Simulation summary

According to r2SCAN+rVV10, Ba3 Na1 Nb1 S6 (R-3c, #167) has an in-plane (ab) hole effective mass of 3.0 mₑ and an effective hole mass along the crystallographic c axis of 1.7 mₑ.
At the r2SCAN+rVV10 level, C15H18BrNO4S (P21, #4) shows a hole effective mass along the b axis of 2.0 mₑ.
According to r2SCAN, Cl6 In1 Li1 Mg1 (P-31c, #163) has an in-plane (ab) hole effective mass of 22 mₑ and an effective hole mass along the crystallographic c axis of 1.5 mₑ.
At the r2SCAN+U level, CaMoO3 (P-1) shows a valence-band hole effective mass at an angle of 17° to the reciprocal axis c* of 3.0 mₑ, a m*h (17° off [110]) of 3.6 mₑ and a m*h (2° off [1−10]) of 45 mₑ.
According to r2SCAN+rVV10, Br8 Cs4 K3 Rb1 (R-3m, #166) has an in-plane (ab) hole effective mass of 3.6 mₑ and an effective hole mass along the crystallographic c axis of 3.8 mₑ.
According to r2SCAN, Ge3 O8 Si1 (P3221, #154) has an in-plane (ab) hole effective mass of 29 mₑ and an effective hole mass along the crystallographic c axis of 6.8 mₑ.
At the r2SCAN+rVV10 level, C10H28N32O8 (P-1) shows a hole band mass in a direction inclined at 2° to [100] of 6.6 mₑ and a hole effective mass at 21° from the normal to the ac plane of 19 mₑ.
According to r2SCAN, K1 Li12 Na2 O16 Rb1 Si4 (I4/m, #87) has an in-plane (ab) hole effective mass of 4.6 mₑ and an effective hole mass along the crystallographic c axis of 4.6 mₑ.
At the r2SCAN level, O3 Sn1 Tl2 (Pnma, #62) shows a hole effective mass along the b axis of 0.32 mₑ, a hole effective mass along [100] of 1.9 mₑ and an effective hole mass along the crystallographic c axis of 2.5 mₑ.
According to r2SCAN, Na4ScNp3S8 (R-3m) has an in-plane (ab) hole effective mass of 0.84 mₑ.
At the r2SCAN+U+rVV10 level, Br2 Cl1 Mo1 (Pmmn, #59) shows a hole effective mass along [100] of 3.2 mₑ, a hole effective mass along the b axis of 4.2 mₑ and an effective hole mass along the crystallographic c axis of 7.0 mₑ.
At the r2SCAN+U level, Be1 Ca2 Mn1 O5 (Cmc21, #36) shows a hole effective mass along [100] of 1.3 mₑ, an effective hole mass along the crystallographic c axis of 4.7 mₑ and a hole effective mass along the b axis of 6.4 mₑ.
At the r2SCAN+rVV10 level, Br4 Hg1 In4 (C2/m, #12) shows a hole effective mass along the b axis of 0.62 mₑ, an effective hole mass along a direction tilted 11° from the normal to the b–c plane of 0.68 mₑ and a hole band mass in a direction inclined at 11° to [001] of 1.7 mₑ.
At the r2SCAN+rVV10 level, As2 Rb2 Sn1 (Ibam, #72) shows an effective hole mass along the crystallographic c axis of 0.76 mₑ, a hole effective mass along the b axis of 1.4 mₑ and a hole effective mass along [100] of 3.8 mₑ.
According to r2SCAN, Bi1 Ca2 Ir1 O8 (Cmmm, #65) has a hole effective mass along [100] of 1.6 mₑ, an effective hole mass along the crystallographic c axis of 2.0 mₑ and a hole effective mass along the b axis of 10 mₑ.
According to r2SCAN, Ge3 In1 La9 S21 (R3, #146) has an in-plane (ab) hole effective mass of 5.4 mₑ and an effective hole mass along the crystallographic c axis of 5.2 mₑ.
At the r2SCAN level, Ni3 S4 Tl2 (Fmmm, #69) shows a hole effective mass along the b axis of 2.0 mₑ and a hole effective mass along [100] of 2.1 mₑ.
At the r2SCAN+rVV10 level, Cs3 Nd2 S6 Sm1 (C2/m, #12) shows a hole effective mass along the b axis of 0.77 mₑ, a hole effective mass along [100] of 0.78 mₑ and a mh* (⊥ ab plane) of 4.1 mₑ.
At the r2SCAN level, GeSiO4 (P3121) shows an in-plane (ab) hole effective mass of 17 mₑ and an effective hole mass along the crystallographic c axis of 4.3 mₑ.
According to r2SCAN+rVV10, Cl8 In2 Pb1 U1 (P2/m, #10) has an effective hole mass along a direction tilted 8° from the normal to the b–c plane of 1.8 mₑ, a hole band mass in a direction inclined at 8° to [001] of 7.7 mₑ and a hole effective mass along the b axis of 8.8 mₑ.
According to r2SCAN, Co1 Dy3 Ga1 Se7 (P63, #173) has an in-plane (ab) hole effective mass of 2.0 mₑ and an effective hole mass along the crystallographic c axis of 2.6 mₑ.
According to r2SCAN, SrAg2Ta2O7 (Immm) has an effective hole mass along the crystallographic c axis of 1.7 mₑ, a hole effective mass along the b axis of 1.9 mₑ and a hole effective mass along [100] of 3.7 mₑ.
According to r2SCAN, strontium tetrafluoroborate (Sr(BF4)2) (C2/m, #12) has a hole effective mass along the b axis of 4.3 mₑ, a m*h (6° off [10−1]) of 26 mₑ and a valence-band hole effective mass at an angle of 24° to the reciprocal axis c* of 30 mₑ.
At the r2SCAN level, Cl2 Cu5 P1 S4 (Amm2, #38) shows a hole effective mass along [100] of 1.8 mₑ, an effective hole mass along the crystallographic c axis of 1.9 mₑ and a hole effective mass along the b axis of 2.9 mₑ.